Task: estimate the PET-OMat-S (machine-learned potential) result for Hf2ZrVMn2Si4 in Cm.
Answer: volume 15.4 Å³ per atom

Task: estimate the r²SCAN+rVV10 result for PbTa2S7 in C2/m, No. 12.
Answer: volume 19.9 Å³ per atom

Q: What does r²SCAN+U give for La2FeGeO6 in P-1, No. 2?
A: The volume is 12.1 Å³ per atom.

Task: estimate the DFT-PBEsol result for CaCuBi in P4/nmm.
Answer: volume 23.6 Å³ per atom